Calculated properties

HSE06 hybrid DFT gives the point defect V_O in Al0.2857Mg0.1429O0.5714 glass (remark: this method missed its lab check; a learned potential made the glass) a σ of the vertical level E − E_V over sites, q = +1 → +2 of 0.51 eV, a σ of the vertical level E − E_V over sites, q = +1 → 0 of 0.27 eV, a σ of the vertical level E − E_V over sites, q = 0 → +1 of 0.40 eV, a σ of the vertical level E − E_V over sites, q = -1 → 0 of 0.69 eV and a σ of the vertical level E − E_V over sites, q = -2 → -1 of 0.76 eV.
HSE06 hybrid DFT predicts that the point defect Co_i in Hf0.3333O0.6667 glass (remark: this method missed its lab check; a learned potential made the glass; often inside a band) has a σ of the vertical level E − E_V over sites, q = +2 → +3 of 0.22 eV.